Calculated properties

With SevenNet-l3i5 (machine-learned potential), we obtain for SnSi11 (space group Cm) a unit cell volume (24 atoms) of 515.8 Å³.
Calculations on ScInSi2O7 (space group Imma) with PET-MAD-S 1.6 (machine-learned potential) yield a unit cell volume (44 atoms) of 410.4 Å³ and a volume per atom of 9.327 Å³.
With DFT (r2SCAN), we obtain for Ir4Sb5Te3 (space group R3) a unit cell volume (hexagonal axes) of 803.9 Å³ and a number of atoms in the cell of 36.
Calculations on rock-salt CaS (space group Fm-3m) with PBE+D3 yield a unit cell volume (Z = 4) of 182.8 Å³ and a volume per atom of 22.85 Å³.
With DFT (r2SCAN), we obtain for ZnPdF4 (space group I41md) a unit cell volume of 307.2 Å³, a number of atoms in the cell of 24 and a volume per atom of 12.80 Å³.
With DFT (r2SCAN), we obtain for Sc2MnGaC (space group C2/m) a unit cell volume of 151.1 Å³ and a number of atoms in the cell of 10.
Calculations on RuPtCu2Al2 (space group Fmm2) with r2SCAN+rVV10 yield a unit cell volume of 330.8 Å³ and a number of formula units Z of 4.
Calculations on CdSn5Te6 (space group C2/m) with DFT (r2SCAN) yield a unit cell volume of 757.9 Å³ and a number of atoms in the cell of 24.